{"compound": "Ge7Si", "space_group": "P-43m", "method": "r2SCAN+rVV10", "net magnetic moment [μB/formula unit]": 0.00}
{"compound": "FePdNi", "space_group": "Imm2", "method": "BLYP", "net moment [μB/formula unit]": 3.88}
{"compound": "NaMo6Sb2", "space_group": "I4/mmm", "method": "DFT (r2SCAN)", "magnetic moment per formula unit [μB]": 0.00}
{"compound": "Be2ClF7", "space_group": "Ama2", "method": "r2SCAN+rVV10", "net moment per formula unit [μB]": 0.00}
{"compound": "VAl2Ge", "space_group": "P4/mmm", "method": "DFT (LDA)", "remark": "another spin order may be lower", "magnetic moment [μB/formula unit]": 1.00}
{"compound": "SrCuW2O8", "space_group": "P-1", "method": "DFT (r2SCAN)", "total spin moment [μB per formula unit]": 0.00}
{"compound": "KCrP2O7", "space_group": "C2", "method": "DFT (r2SCAN)", "remark": "another spin order may be lower", "net moment [μB per formula unit]": 3.00}
{"compound": "TaMn3Co4", "space_group": "I4/mmm", "method": "revTPSS", "total magnetic moment per formula unit [μB]": 2.35}
{"compound": "WAl4", "space_group": "Cm", "method": "DFT (r2SCAN)", "net magnetic moment [μB per formula unit]": 0.00}
{"compound": "barium iridium trioxide", "space_group": "Pnma", "method": "DFT-PBE", "total spin moment per formula unit [μB]": 0.00}
{"compound": "V3As2", "space_group": "P4/m", "method": "DFT-PBEsol", "magnetic moment [μB per formula unit]": 0.69}
{"compound": "Cs4Bi3O2F15", "space_group": "Pmm2", "method": "DFT (r2SCAN)", "magnetic moment per formula unit [μB]": 0.00}
{"compound": "Cs2Fe3TiF12", "space_group": "C2/m", "method": "PBE+U", "remark": "another spin order may be lower", "net magnetic moment [μB per formula unit]": 4.00}
{"compound": "MgAuIn", "space_group": "Pnma", "method": "DFT (r2SCAN)", "total magnetic moment [μB/formula unit]": 0.00}
{"compound": "CrTi2Te4", "space_group": "C2/m", "method": "DFT-PBE", "total spin moment [μB/formula unit]": 2.77}
{"compound": "CrSeS", "space_group": "P3m1", "method": "r2SCAN+rVV10+SOC", "remark": "another spin order may be lower", "total magnetic moment per formula unit [μB]": 2.21}
{"compound": "ThUPdPt5", "space_group": "P4/mmm", "method": "r2SCAN+rVV10", "remark": "the magnetic order is undecided", "magnetic moment [μB per formula unit]": 0.00}
{"compound": "LaY", "space_group": "Pmmn", "method": "DFT (r2SCAN)", "net magnetic moment per formula unit [μB]": 0.00}
{"compound": "LiHC2O2", "space_group": "P-1", "method": "r2SCAN+rVV10", "total magnetic moment per formula unit [μB]": 0.00}
{"compound": "ThI2F2", "space_group": "R-3m", "method": "r2SCAN+rVV10", "net magnetic moment [μB/formula unit]": 0.00}
{"compound": "Ta3Fe3O", "space_group": "Fd-3m", "method": "DFT (r2SCAN)", "net moment [μB/formula unit]": 7.11}
{"compound": "NpSnBr6", "space_group": "P-31c", "method": "r2SCAN+U", "magnetic moment [μB per formula unit]": 3.00}
{"compound": "Cu2Mn(PO4)2", "space_group": "P-1", "method": "r2SCAN+U", "remark": "the magnetic order is undecided", "magnetic moment [μB/formula unit]": 0.00}
{"compound": "MgCd2MoO6", "space_group": "R3", "method": "DFT (r2SCAN)", "magnetic moment [μB/formula unit]": 0.00}
{"compound": "(C2N2SCl2)(Cl2)", "space_group": "P-1", "method": "r2SCAN+D4", "net magnetic moment [μB/formula unit]": 0.00}
{"compound": "LiBiS2", "space_group": "Cmme", "method": "r2SCAN+rVV10", "magnetic moment [μB per formula unit]": 0.00}
{"compound": "Na4Ba4CaCd3Ga4Se16", "space_group": "I-4", "method": "DFT (r2SCAN)", "total spin moment per formula unit [μB]": 0.00}
{"compound": "Ni3Sn", "space_group": "Pmmn", "method": "DFT (r2SCAN)", "net moment per formula unit [μB]": 0.00}
{"compound": "Ag2HgGeTe2S2", "space_group": "C2", "method": "r2SCAN+rVV10", "total magnetic moment [μB/formula unit]": 0.00}
{"compound": "Ni6InAl", "space_group": "P4/mmm", "method": "BEEF-vdW", "total spin moment [μB/formula unit]": 1.34}
{"compound": "LaIr2Be2", "space_group": "I4/mmm", "method": "DFT (r2SCAN)", "total magnetic moment [μB per formula unit]": 0.00}
{"compound": "Mo6CoCu", "space_group": "Pm-3", "method": "DFT (r2SCAN)", "remark": "another spin order may be lower", "total magnetic moment per formula unit [μB]": 2.22}